DFT results

Task: estimate the DFT (r2SCAN) result for Sc12Ni6Sb [Im-3].
Answer: energy above the ground-state hull 10 meV/atom, cohesive energy of the solid 4.59 eV per atom, N(E<sub>F</sub>) 1.01 per eV per atom, unrenormalized Sommerfeld coefficient γ<sub>0</sub> 45.2 mJ/(mol K²), crystal density 4.59 g/cc and E<sub>form</sub> (SOC) -0.446 eV per atom

Q: What does r²SCAN+rVV10 give for CCPSe (CuCrP2Se6) [C2, monoclinic] (remark: At 298 K the displacement of Cu is too large for harmonic theory to hold)?
A: The vibrational entropy at 50 K is 67 J/(mol K), the vibrational entropy at 100 K is 152 J/(mol K), the vibrational entropy at 200 K is 279 J/(mol K), the vibrational entropy at 298 K is 367 J/(mol K), the vibrational entropy at 600 K is 532 J/(mol K) and the vibrational entropy at 1000 K is 658 J/(mol K).

Q: What does DFT (r2SCAN) give for Mn<sub>4</sub>Cr<sub>3</sub>Se<sub>8</sub> (manganese chromium selenide) [R-3m, rhombohedral]?
A: The energy above the ground-state hull is 76 meV/atom, the cohesive energy of the solid is 3.72 eV per atom, the N(E<sub>F</sub>) is 0.32 per eV per atom, the unrenormalized Sommerfeld coefficient γ<sub>0</sub> is 11.2 mJ/(mol K²) and the crystal density is 5.25 g/cc.

Task: estimate the DFT (r2SCAN) result for the Ba-Ca-Mg compound BaCaMg [Imma, orthorhombic].
Answer: energy above the ground-state hull 52 meV/atom, cohesive energy of the solid 1.96 eV per atom, N(E<sub>F</sub>) 1.03 per eV per atom, unrenormalized Sommerfeld coefficient γ<sub>0</sub> 7.26 mJ/(mol K²) and crystal density 2.60 g/cc

Task: estimate the DFT (r2SCAN) result for pyrite-type palladium diarsenide (PdAs2).
Answer: vibrational entropy at 50 K 6.3 J/(mol K), vibrational entropy at 100 K 26.4 J/(mol K), vibrational entropy at 200 K 64.5 J/(mol K), vibrational entropy at 298 K 91.2 J/(mol K), vibrational entropy at 600 K 141.6 J/(mol K) and vibrational entropy at 1000 K 179.4 J/(mol K)

Task: estimate the DFT (r2SCAN) result for a-Cu<sub>30</sub>Hf<sub>70</sub> (remark: a learned potential made the glass).
Answer: vibrational entropy at room temperature 5.09 k_B per atom and zero-point energy (ZPE) 22.0 meV/atom

Task: estimate the r²SCAN+rVV10 result for RbEuS2 [R-3m].
Answer: energy above the ground-state hull 28 meV/atom, cohesive energy of the solid 4.20 eV per atom, N(E<sub>F</sub>) 0.66 per eV per atom, unrenormalized Sommerfeld coefficient γ<sub>0</sub> 6.20 mJ/(mol K²) and crystal density 4.39 g/cc

Q: What does PBEsol+DMFT give for BaTi2As2O [P4/mmm]?
A: The linear specific heat coefficient γ is 10.446 mJ/(mol K²).